First-principles data

r2SCAN+rVV10 run on Cs1 F5 Rb4 [R-3m] finished: magnetic moment per formula unit = 0.00 μB
r²SCAN run on La1 Nb7 O12 [P21/c] finished: net moment per formula unit = 0.00 μB
HSE06+D3(BJ) run on Br4 Fe1 [I-42m] (remark: another spin order may be lower) finished: total spin moment per formula unit = 4.0 μB
r²SCAN run on Co4 Lu1 Zr1 [F-43m] finished: net magnetic moment = 3.73 μB/formula unit
r2SCAN+U run on O6 Sn1 V2 [C2/m] finished: total spin moment = 0.00 μB/formula unit
vdW-DF-cx run on TaMn2Ga [P4/mmm] finished: magnetic moment = 2.06 μB/formula unit
HSE06 run on YMn2SiP [I4mm] (remark: another spin order may be lower) finished: magnetic moment = 7.17 μB per formula unit
r²SCAN run on Mn2 Ni2 Sb1 Te1 [F-43m] finished: net moment per formula unit = 9.0 μB
r²SCAN run on Cl4 Ho1 Rb1 [P2/c] (remark: 4f moments left out) finished: total magnetic moment per formula unit = 0.00 μB
PBE run on Al6 Pt7 Tm4 [Im-3m] (remark: 4f moments left out) finished: net magnetic moment = 0.00 μB per formula unit
r²SCAN run on Fe2 Ir1 O6 Sc1 [P-3m1] finished: total magnetic moment = 0.00 μB/formula unit
r2SCAN+rVV10 run on O8 Tc2 Tl1 [P-1] finished: net moment per formula unit = 0.00 μB
r2SCAN+rVV10 run on Co2 Ge1 S4 [I-42m] finished: magnetic moment = 0.00 μB per formula unit
PBE run on Hf2 O8 Ti1 V1 [Cm] (remark: another spin order may be lower) finished: net moment = 1.00 μB/formula unit
HSE06 run on Fe6 In2 Pb3 Sn1 [Imm2] (remark: not the ground state) finished: net magnetic moment per formula unit = 16.61 μB
r2SCAN+rVV10 run on P1 Sb1 Sn1 Zn1 [I212121] finished: magnetic moment per formula unit = 0.00 μB